| Crystal | Space group | Method | Piezoelectric d coefficient for hydrostatic loading [pC/N] | Minimum principal piezoelectric strain coefficient for a field along the polar axis [pC/N] | Maximum shear-mode piezoelectric charge coefficient [pC/N] | Highest piezoelectric coupling k² for thickness-shear vibration [%] |
|---|---|---|---|---|---|---|
| trigonal MgBe3GeN4 | P3m1 | r2SCAN | 1.9 | -0.6 | 4.2 | 2.1 |